Computed values

B4CO4 (I-4), (110) surface, 8.1 Å film by MVS => VBM depth below vacuum 7.35 eV
monoclinic CdCu2SiTe2S2 (C2), (110) facet, top layer a half layer of Te, then Cd, from the bulk band edges by hybrid DFT (HSE06) => VBM depth below vacuum 5.46 eV